Calculated properties

compound & space group & theory & result \\
\hline
CuLa$_3$O & Pnma, orthorhombic & DFT (r2SCAN) & Drude plasma frequency 2.02 eV; v$_F$,rms 2.50 ×10⁵ m/s; ρ·λ 31.6 ×10⁻¹⁶ Ω m²; lowest Drude plasma frequency 1.86 eV; highest plasma frequency ω$_p$ in any direction 2.19 eV; ρλ product along the best axis 27.2 ×10⁻¹⁶ Ω m² \\
BaLaPd2Zn2 & P-3m1 & DFT (r2SCAN) & DOS(E$_F$) 0.71 per eV per atom \\